{"formula": "Rh3Te4", "sg": "C2/m", "xc": "r²SCAN", "unscreened plasma energy of free electrons [eV]": 3.60, "least unscreened plasma energy over polarisations [eV]": 3.05, "lowest plasmon [eV]": 20.06, "plasmonic quality −ε1/ε2 at 633 nm": 0.11, "sunlight absorbed by an opaque piece [%]": 45, "daylight through a 10 nm film [%]": 29}
{"formula": "ordered Mg0.5Cd0.5Te", "sg": "I-42d", "xc": "r2SCAN+rVV10", "isochoric specific heat at 298 K [J/(g K)]": 0.244}
{"formula": "Ta4Nb4Mo3", "sg": "C2/m", "xc": "r²SCAN", "computed band gap with spin-orbit coupling [eV]": 0.00}
{"formula": "ScZrSi2", "sg": "Amm2", "xc": "r²SCAN", "quadrupole coupling size (Zr) [MHz]": 6.33, "highest NQR line (Zr) [MHz]": 1.89}
{"formula": "Ba2HgBiP", "sg": "P2_1/m", "xc": "r2SCAN+rVV10", "field gradient Vzz (Bi) [×10²¹ V/m²]": -46.4, "field gradient's asymmetry (Bi)": 0.61, "quadrupole coupling size (Bi) [MHz]": 473, "highest NQR line (Bi) [MHz]": 76.4, "field gradient Vzz (P) [×10²¹ V/m²]": 7.35, "field gradient's asymmetry (P)": 0.34}
{"formula": "Cr2RhN", "sg": "P-6m2", "xc": "r2SCAN+SOC", "magnetic anisotropy constant [MJ/m³]": 0.58, "magnetic anisotropy energy [meV per magnetic atom]": 0.081}
{"formula": "CaMn2F6", "sg": "P42/mnm", "xc": "r2SCAN+U", "nearest neighbours (Mn–F) [Å]": 2.12, "nearest neighbours (Ca–F) [Å]": 2.22}
{"formula": "SnS2 (tin(IV) sulfide)", "sg": "R-3m", "experimental value": "SnS2 (hexagonal, P-3m1): formation enthalpy = -153.6 kJ/mol (298.15 K)", "xc": "r2SCAN+rVV10", "energy of formation [eV per atom]": -0.52}